DFT results

We ran DFT-r2SCAN on Ru₂CdO₄ in I4₁/amd, #141 and found that its magnetic moment per formula unit is 2.00 μB. When β-FeBiO₃ in Pnma, #62 is calculated with DFT-r2SCAN (remark: not the ground state), the magnetic moment is 5.00 μB/formula unit. When Ca6Ga7O16 in I-43d is calculated with DFT-r2SCAN, the total magnetic moment per formula unit is 0.00 Bohr magnetons. We ran DFT-PBEsol on CoFe in Imma and found that its net magnetisation is 4.31 μB per formula unit.